Computed values

With PET-OMAD-S (machine-learned potential), we obtain for Zn₂LaSi₂ (zinc lanthanum silicide) [P4/mmm, #123] (remark: without LO-TO splitting) a top zone-centre optical mode of 417 cm-1.
Calculations on Sr₂Pd₃CuSi₄ (strontium palladium copper silicide) [P4̄m2, #115] with r2SCAN yield a resistivity–mean free path product along the worst axis of 27.6 ×10⁻¹⁶ Ω m².